Simulation summary

Crystal & Symmetry & Functional & Result \\
\hline
orthorhombic C$_{3}$Ge$_{2}$Si$_{3}$ & Cmm2 & GGA-PBE & unit cell volume 217.1 Å³; number of formula units Z 2; volume per atom 13.57 Å³ \\
orthorhombic AlGa$_{5}$N$_{6}$ & Pmm2 & SevenNet-l3i5 (machine-learned potential) & unit cell volume 138.7 Å³; number of atoms in the cell 12 \\
bcc molybdenum & - & GGA-PBE & unit cell volume (2 atoms) 31.51 Å³ \\
monoclinic CuFe$_{2}$KSe$_{4}$ & P2/c & r²SCAN & unit cell volume 429.8 Å³; number of atoms in the cell 16 \\
hexagonal AuBi$_{2}$Zr$_{6}$ & P$\bar{6}$2m & r²SCAN+rVV10 & unit cell volume 205.7 Å³; number of atoms in the cell 9 \\
CdHgZn2Te4 & P3m1 & r²SCAN & unit cell volume 255.3 Å³; number of atoms in the cell 8 \\
cubic InIrK & F$\bar{4}$3m & SevenNet-0 (machine-learned potential) & unit cell volume (Z = 4) 317.7 Å³ \\
orthorhombic magnesium dichloride & Pnma & HSE & unit cell volume 273.6 Å³; number of formula units Z 4 \\